[DFT-r2SCAN] AlN(10-10) with a Pt3Si overlayer: interface energy = 1.60 J/m²
[DFT-r2SCAN] AlCuLa2S5 (Cmc2_1), at 600 K: median free path (heat carriers) = 6.9 nm, median speed (heat carriers) = 2.3 km/s, median lifetime (heat carriers) = 2.6 ps
[DFT-r2SCAN] YCu3S3 (R-3): formation energy = -1.0 eV/atom
[DFT-r2SCAN] AuV8Nb3 (P3m1): electrons per atom (filled shells, Nb 4d) = 4.3, band centre from the Fermi level (filled shells, Nb 4d) = -1.78 eV, electrons per atom (filled shells, V 3d) = 4.0, band centre from the Fermi level (filled shells, V 3d) = -1.52 eV, electrons per atom (filled shells, Au 5d) = 9.5, band centre from the Fermi level (filled shells, Au 5d) = -5.38 eV
[DFT-r2SCAN] alpha-GaN, Mg–Ga complex (Mg_{Ga}–Ga_{i}) (remark: Mg_Ga–Ga_i(+2) has rearranged away from the named sites): binding energy (positive if they attract) (Mg_Ga(-1) + Ga_i(+3) → Mg_Ga–Ga_i(+2)) = 3.90 eV
[r2SCAN+rVV10] C2H12O4S (P2_1/c): energy above hull = 80 meV/atom, cohesive energy = 3.71 eV/atom, density = 1.37 g/cm³
[DFT-r2SCAN] IrNiMo (P2_1/m): plasma frequency = 4.23 eV, rms Fermi velocity = 3.52 ×10⁵ m/s, resistivity times mean free path = 10.5 ×10⁻¹⁶ Ω m², lowest plasma frequency = 3.69 eV, highest plasma frequency = 4.91 eV, resistivity times mean free path along best axis = 8.31 ×10⁻¹⁶ Ω m²
[DFT-r2SCAN] V2O5 (Cc): electron mass (at 30° from c) = 0.80 m_e, electron mass (along b) = 2.1 m_e, electron mass (at 30° from the normal to the bc plane) = 4.0 m_e